formula; space group; functional; energy above hull [meV/atom]; cohesive energy [eV/atom]; states at Fermi level [per eV per atom]; unenhanced Sommerfeld coefficient [mJ/(mol K²)]; density [g/cm³]
AgRh5Se8; F-43m, #216; r2SCAN; 43; 4.03; 0.42; 13.9; 7.28